Computed values

Calculations on tetragonal LaMn₂SnBi₅ [P4/nmm] with r2SCAN+rVV10 yield a maximum local moment m_max of 4.19 μB, a saturation magnetic polarisation Js of 0.00 T, a magnitude of the spin polarization at the Fermi level of 0.00 % and a magnetic energy difference ΔE = E_other − EFM (lowest-energy other order) of -7 meV per magnetic atom.